Simulation summary

| Compound | Symmetry | Functional | Calculated lowest direct G₀W₀ quasiparticle gap including SOC [eV] | Calculated difference between the direct and fundamental band gaps (G0W0+SOC) [eV] |
|---|---|---|---|---|
| Se2Si | I-42d, No. 122 | G0W0@r2SCAN (with r2SCAN's spin-orbit coupling added) | 3.53 | 0.00 |